Calculated properties

1. Ag9BS6 (P1): HSE06 + spin-orbit coupling undoped conductivity over relaxation time (best conducting, 900 K) 0.0077 ×10¹⁸ per Ω m s, undoped conductivity over relaxation time (second, 900 K) 0.0066 ×10¹⁸ per Ω m s, undoped conductivity over relaxation time (third, 900 K) 0.0060 ×10¹⁸ per Ω m s
2. Al5 Ti3 (Pmmm): r2SCAN meta-GGA resistivity times mean free path along worst axis 17.0 ×10⁻¹⁶ Ω m²
3. (0001)-oriented As3 Y4 surface (R-3m): r2SCAN+rVV10 surface energy 1.07 J/m2
4. Pd2PtAg2Au2 (C2/m): r2SCAN meta-GGA field gradient Vzz (Pd) 1.34 ×10²¹ V/m², quadrupole coupling size (Pd) 21.3 MHz, highest NQR line (Pd) 6.30 MHz, field gradient Vzz (Ag) 1.60 ×10²¹ V/m², field gradient's asymmetry (Ag) 0.52